MnCO3 in P2/c; r2SCAN+U; elastic modulus c<sub>44</sub>: 27.4 GPa; elastic modulus c<sub>55</sub>: 41.5 GPa; elastic modulus c<sub>66</sub>: 56.6 GPa; elastic modulus c<sub>15</sub>: 14.1 GPa; elastic modulus c<sub>25</sub>: 4.8 GPa; elastic modulus c<sub>35</sub>: 27.4 GPa
CsCaBrCl2 in P4/mbm; hybrid DFT (HSE06) (remark: doubtful: it includes the strain energy of another functional's geometry); formation energy referenced to the P4/mbm phases of CsCaCl<sub>3</sub> and CsCaBr<sub>3</sub>: 1.309 meV atom⁻¹
1L-WTe<sub>2</sub>/1L-ZrS<sub>2</sub>; r2SCAN+rVV10 with HSE06 band edges (remark: unreliable, as it has next to no gap); conduction-band edge of WTe<sub>2</sub> above that of ZrS<sub>2</sub>: 1.212 eV
PrPt in Pnma; DFT (r2SCAN); elastic modulus c<sub>44</sub>: 38.9 GPa; elastic modulus c<sub>55</sub>: 27.8 GPa; elastic modulus c<sub>66</sub>: 37.8 GPa
Sr-Mg-Cu compound SrMgCu in P-62m, #189; DFT (r2SCAN); incompressibility: 35 GPa
strontium molybdenum nickel phosphide (SrMoNiP<sub>2</sub>) in I-4m2, #119; DFT (r2SCAN); DOS at the Fermi level: 0.38 per eV per atom
AgAuSbTe3 in P21/m; r2SCAN+rVV10; Ag 4d projected DOS at the Fermi level (states/eV per Ag atom): 0.17; Au 5d projected DOS at the Fermi level (states/eV per Au atom): 0.11; Sb 5s projected DOS at the Fermi level (states/eV per Sb atom): 0.081; Sb 5p projected DOS at the Fermi level (states/eV per Sb atom): 0.17; Te 5s projected DOS at the Fermi level (states/eV per Te atom): 0.011; Te 5p projected DOS at the Fermi level (states/eV per Te atom): 0.54
C<sub>24</sub>H<sub>24</sub>MnN<sub>6</sub>O<sub>4</sub> in P-1, #2; r2SCAN+rVV10; elastic modulus c<sub>24</sub>: -10.5 GPa; elastic modulus c<sub>25</sub>: 4.1 GPa; elastic modulus c<sub>26</sub>: -11.9 GPa; elastic modulus c<sub>34</sub>: -8.6 GPa; elastic modulus c<sub>35</sub>: -2.5 GPa; elastic modulus c<sub>36</sub>: 0.2 GPa